First-principles data

[PET-OMat-S (machine-learned potential)] Co4Al3SiGe4 in I-42m: unit-cell volume = 354.0 Å³, number of atoms in the cell = 24
[DFT (r2SCAN)] SrCu3In3 in Pmmn: unit cell volume = 284.8 Å³, number of formula units Z = 2
[DFT (PBEsol)] sodium sulfide in P6_3mc: conventional cell volume (6 atoms) = 130.0 Å³
[DFT (r2SCAN)] Nb4CAs3 in P6_3/mmc: volume of the unit cell = 255.4 Å³, number of atoms in the cell = 16
[PET-OMat-S (machine-learned potential)] AgCd in Pm-3m: conventional cell volume = 39.05 Å³, number of atoms in the cell = 2
[DFT (r2SCAN)] orthorhombic terbium chromite: cell volume = 219.4 Å³, number of atoms in the cell = 20
[DFT (r2SCAN)] NaMn2N2 in I4/mmm: volume of the unit cell (10 atoms) = 135.9 Å³, volume per atom = 13.59 Å³
[DFT (PBE)] MnRuPt2Ni4 in Pmm2: unit cell volume = 103.4 Å³, number of formula units Z = 1
[DFT (r2SCAN)] Ti5Nb5Ge6 in Amm2: conventional cell volume (Z = 2) = 537.6 Å³, volume per atom = 16.80 Å³
[GFN1-xTB (tight binding)] TaNb8 in Immm: unit cell volume (Z = 2) = 338.0 Å³
[DFT (PBEsol)] PtSTe in F-43m: unit cell volume = 1185 Å³, number of atoms in the cell = 48, volume per atom = 24.69 Å³
[DFT (PBEsol)] antimony in P6_3/mmc: cell volume (2 atoms) = 52.18 Å³
[DFT (r2SCAN)] LiGdPb3Bi3 in R-3m: unit cell volume (hexagonal axes, 24 atoms) = 700.1 Å³
[DFT (PBEsol)] Zn4SnSiO8 in F-43m: conventional cell volume (56 atoms) = 606.4 Å³
[SevenNet-l3i5 (machine-learned potential)] Sr2HfTiO6 in Amm2: volume of the unit cell = 269.0 Å³, number of atoms in the cell = 20
[DFT (r2SCAN)] SrPdCu4 in P-6m2: cell volume (Z = 1) = 97.16 Å³